Simulation summary

- film of Hf on CdS(0001̄): r2SCAN with HSE06 band edges (remark: this method failed a lab check: a barrier's change between two contacts on one III–V crystal; this method failed a lab check: a barrier's change between two nitrides or other such compounds on Si or Ge) electron injection barrier 0.04 eV, hole injection barrier 2.12 eV
- Mg₂PN₃(100) contacted by Mg(0001): r2SCAN+rVV10 with HSE06 band edges (remark: this method failed a lab check: a barrier's change between two metals on one substrate) electron injection barrier 2.97 eV, hole injection barrier 2.18 eV
- PtS(101) contacted by HfRu(100): r2SCAN+rVV10 with HSE06 band edges (remark: this method failed a lab check: a barrier's change between two metals on one substrate) electron injection barrier 0.787 eV, hole injection barrier 0.780 eV
- film of Nb on Ga₂AsSb(110): r2SCAN with HSE06 band edges (remark: this method failed a lab check: a barrier's change between two contacts on one III–V crystal; this method failed a lab check: a barrier's change between two nitrides or other such compounds on Si or Ge) electron injection barrier 0.0920 eV, hole injection barrier 0.320 eV
- SnSe₂(0001) contacted by Pd(100): r2SCAN+rVV10 with HSE06 band edges (remark: this method failed a lab check: a barrier's change between two metals on one substrate) electron injection barrier 0.164 eV, hole injection barrier 1.10 eV
- F as an interstitial at the interface of PtSi(110) on Si0.5Ge0.5(111), 1.25×10¹⁴ per cm²: r²SCAN (remark: another sort of site lies lower; the Fermi level reaches a band edge; a lone dopant may differ; an idealized interface; this method failed its lab check) electron Schottky barrier height 0.65 eV, valence-band Schottky barrier -0.06 eV
- SrMnO₃(110) contacted by TaRu(101): r2SCAN+rVV10 with HSE06 band edges (remark: this method failed a lab check: a barrier's change between two metals on one substrate) electron injection barrier 0.135 eV, hole injection barrier 1.82 eV
- K₂O(111) contacted by YGe(010): r2SCAN+rVV10 with HSE06 band edges (remark: this method failed a lab check: a barrier's change between two metals on one substrate) electron injection barrier 0.703 eV, hole injection barrier 2.51 eV
- film of PdAs₂ on GaN(0001̄): r2SCAN with HSE06 band edges (remark: this method failed its lab check) electron injection barrier 2.39 eV, hole injection barrier 0.76 eV
- Mg on F-terminated diamond(001): r2SCAN with HSE06 band edges (remark: this method failed its lab check) electron injection barrier 0.48 eV, hole injection barrier 4.82 eV
- tetragonal BaTiO₃(110) contacted by LaCuO₃(011̄2): r2SCAN+rVV10 with HSE06 band edges (remark: this method failed a lab check: a barrier's change between two metals on one substrate) electron injection barrier 2.39 eV, hole injection barrier 0.90 eV
- rutile-structured TiO₂(101) covered by Ir(001): r2SCAN+rVV10 with HSE06 band edges electron injection barrier 1.20 eV
- CaO₂(001) contacted by Cu₃Au(100): r2SCAN+rVV10 with HSE06 band edges (remark: this method failed a lab check: a barrier's change between two metals on one substrate) electron injection barrier 3.25 eV, hole injection barrier 1.86 eV
- Hf2Ni on GaN(000-1): r2SCAN with HSE06 band edges (remark: this method failed its lab check) electron injection barrier 0.97 eV, hole injection barrier 2.18 eV
- Bi(0001) on BAs(110) (zinc blende structure): r2SCAN+rVV10 with HSE06 band edges electron injection barrier 1.29 eV
- Fm-3m ThN(110) on P63mc GaN(11-20), fit 3: r2SCAN+rVV10 with HSE06 band edges (remark: this method failed a lab check: a barrier's change between two metals on one substrate) electron injection barrier 0.837 eV, hole injection barrier 2.36 eV
- Te₂O₅(101̄) contacted by TiAl(101): r2SCAN+rVV10 with HSE06 band edges (remark: this method failed a lab check: a barrier's change between two metals on one substrate) electron injection barrier 1.12 eV, hole injection barrier 2.21 eV
- GeAsSe(001) contacted by LuMg(100): r2SCAN+rVV10 with HSE06 band edges (remark: this method failed a lab check: a barrier's change between two metals on one substrate) electron injection barrier 1.45 eV, hole injection barrier 0.83 eV
- ScAl₃N₄(010) [wurtzite (11-20)] contacted by ScSi(111): r2SCAN+rVV10 with HSE06 band edges (remark: this method failed a lab check: a barrier's change between two metals on one substrate) electron injection barrier 2.07 eV, hole injection barrier 2.97 eV
- ZrSiTe contact to ML MoS₂: r2SCAN+rVV10 with HSE06 band edges (remark: this method failed a lab check: a barrier's change between two contacts, against spectra) electron injection barrier 0.786 eV, hole injection barrier 1.292 eV
- Mo substituting for Ti at the C54-TiSi₂(111)/Si(001) interface, 1.12×10¹⁴ per cm²: HSE (remark: an idealized interface; the same calculation in r2SCAN failed its lab check) electron Schottky barrier height 0.46 eV, valence-band Schottky barrier 0.69 eV
- TaN(100) contact to ML MoSe₂: r2SCAN+rVV10 with HSE06 band edges (remark: this method failed a lab check: a barrier's change between two contacts, against spectra) electron injection barrier 0.498 eV, hole injection barrier 1.308 eV
- CdF₂(111) covered by Rh(001): r2SCAN+rVV10 with HSE06 band edges electron injection barrier 0.77 eV
- BaSrTi₂O₆(110) [perovskite (100)] contacted by NiS(022̄1): r2SCAN+rVV10 with HSE06 band edges (remark: this method failed a lab check: a barrier's change between two metals on one substrate) electron injection barrier 0.35 eV, hole injection barrier 2.95 eV